DFT results

r²SCAN+rVV10 gives CuTeBr (#14) a Cu 3d PDOS per atom integrated over occupied states of 9.6, a centre of gravity of the occupied Cu 3d states with respect to the top of the valence band of -2.51 eV, a Te 5s PDOS per atom integrated over occupied states of 1.9, a centre of gravity of the occupied Te 5s states with respect to the top of the valence band of -11.26 eV, a Te 5p PDOS per atom integrated over occupied states of 4.1 and a centre of gravity of the occupied Te 5p states with respect to the top of the valence band of -2.97 eV.
DFT (r2SCAN) predicts that Ru2ZrSn (#123) has a Sn 5p PDOS per atom integrated over occupied states of 2.7 and a barycentre of the filled part of the Sn 5p band referenced to the Fermi energy of -4.35 eV.
DFT (r2SCAN) predicts that La4Ag3Au (Pm) has a La 5d PDOS per atom integrated over occupied states of 2.3, a barycentre of the filled part of the La 5d band referenced to the Fermi energy of -1.72 eV, a La 4f PDOS per atom integrated over occupied states of 0.1, a barycentre of the filled part of the La 4f band referenced to the Fermi energy of -1.86 eV, an Ag 4d PDOS per atom integrated over occupied states of 9.7 and a barycentre of the filled part of the Ag 4d band referenced to the Fermi energy of -5.30 eV.
r²SCAN+rVV10 predicts that K3Sc3HfTe8 (#166) has a Te 5p PDOS per atom integrated over occupied states of 4.8 and a centre of gravity of the occupied Te 5p states with respect to the top of the valence band of -2.30 eV.
DFT (r2SCAN) gives K3CeAc3O8 (#166) an Ac 6d PDOS per atom integrated over occupied states of 1.1, a centre of gravity of the occupied Ac 6d states with respect to the top of the valence band of -1.44 eV, an Ac 5f PDOS per atom integrated over occupied states of 0.4, a centre of gravity of the occupied Ac 5f states with respect to the top of the valence band of -0.90 eV, an O 2p PDOS per atom integrated over occupied states of 4.8 and a centre of gravity of the occupied O 2p states with respect to the top of the valence band of -1.01 eV.
DFT (r2SCAN) predicts that LaPd2Sn2 (#129) has a La 5d PDOS per atom integrated over occupied states of 2.0, a barycentre of the filled part of the La 5d band referenced to the Fermi energy of -2.14 eV, a La 4f PDOS per atom integrated over occupied states of 0.1, a barycentre of the filled part of the La 4f band referenced to the Fermi energy of -1.69 eV, a Pd 4d PDOS per atom integrated over occupied states of 9.3 and a barycentre of the filled part of the Pd 4d band referenced to the Fermi energy of -3.36 eV.
DFT (r2SCAN) gives Nb6MoFe (I4/mmm) a Nb 4d PDOS per atom integrated over occupied states of 4.2, a barycentre of the filled part of the Nb 4d band referenced to the Fermi energy of -1.93 eV, a Mo 4d PDOS per atom integrated over occupied states of 5.3, a barycentre of the filled part of the Mo 4d band referenced to the Fermi energy of -2.08 eV, a Fe 3d PDOS per atom integrated over occupied states of 6.7 and a barycentre of the filled part of the Fe 3d band referenced to the Fermi energy of -2.12 eV.
r²SCAN+rVV10 predicts that C9H12BIO5 (#2) has a C 2p PDOS per atom integrated over occupied states of 2.7, a centre of gravity of the occupied C 2p states with respect to the top of the valence band of -5.41 eV, a H 1s PDOS per atom integrated over occupied states of 0.6, a centre of gravity of the occupied H 1s states with respect to the top of the valence band of -5.76 eV, a B 2p PDOS per atom integrated over occupied states of 1.3 and a centre of gravity of the occupied B 2p states with respect to the top of the valence band of -5.63 eV.